DFT results

Calculations on CrTi5(PO4)6 [No. 1] with r2SCAN+U yield an electron effective mass m* of 25.00 m₀.
With r2SCAN+rVV10, we obtain for Fd-3m LaRh2(110) on Immm Ti3B4(001) a W_sep of 4.13 J/m^2, a minimum distance across the interface d_min of 2.23 Å and a contact potential across the interface of 0.0130 eV.